compound, symmetry, case, functional, remark, result, expt.
MnBi6Se10, "R-3m, #166", -, r2SCAN+rVV10, -, B_0 36 GPa, -
NbAgRb2S4, "Fddd, #70", H at an interstitial site (H_{i}), r2SCAN+rVV10 with HSE06 band edges, -, emission FWHM at room temperature for hole capture in charge state 0 0.39 eV, -
Cd4TeSe3, "P-43m, #215", electrons as charge carriers, PBEsol on HSE06 bands, -, drift mobility at room temperature 1100 cm² V⁻¹ s⁻¹; weighted carrier mobility at room temperature 40 cm² V⁻¹ s⁻¹; carrier diffusion coefficient at room temperature 28 cm²/s; transport lifetime τ_tr at room temperature 74 fs; percent of resistivity from LA and TA phonons (rounded to the nearest 5%) 0.00; conductivity effective mass at room temperature 0.12 m_0, -
AuIr2Y3, "P4/mmm, #123", -, r2SCAN, -, magnetization M 0.00 μ_B/atom, -
Ge, P43212, -, r2SCAN, -, ρ 5.77 g/cm³; E_compound − E_competing phases 177 meV per atom; cohesive energy of the solid 3.70 eV per atom, "density = 5880 kg/m³ (γ, tP12, metastable, decompressed from high pressure); Ge (diamond structure, Fd-3m): cohesive energy = 3.85 eV per atom (single crystal)"
MgBa3Te4, "Pnma, #62", -, r2SCAN, -, ρ 5.02 g/cm³; E_compound − E_competing phases 121 meV per atom; cohesive energy of the solid 3.85 eV per atom, -
NiZrSb, "P-6m2, #187", -, r2SCAN, -, Fermi-level DOS including spin-orbit effects 0.75 per eV per atom, -
GaCr2V4, "R-3m, #166", -, r2SCAN+SOC, -, MAE density 0.27 MJ/m³; magnetocrystalline anisotropy energy 0.027 meV per magnetic atom, -
Ta3HfCa3N8, "R-3m, #166", -, r2SCAN, -, bulk resistivity times mean free path along the axis where the product is largest 32.3 ×10⁻¹⁶ Ω m², -
SrCaS2, R-3m, holes, HSE06+SOC, -, highest power factor normalised by the relaxation time at room temperature 9.3 ×10¹⁰ W/(m K² s); highest power factor normalised by the relaxation time at 600 K 31 ×10¹⁰ W/(m K² s); highest power factor normalised by the relaxation time at 900 K 56 ×10¹⁰ W/(m K² s), -
Zn6Mg5, "Cmmm, #65", -, r2SCAN, -, Bader partial charge averaged over Mg sites 1.51 e; Bader partial charge averaged over Zn sites -1.25 e, -
LaFBr2, "P6_3/mmc, #194", "uniaxial strain ∥ [11-20]: +1.5%, transverse dimensions constant", rVV10, without LO-TO splitting, highest optical phonon frequency at Γ 293 cm-1, -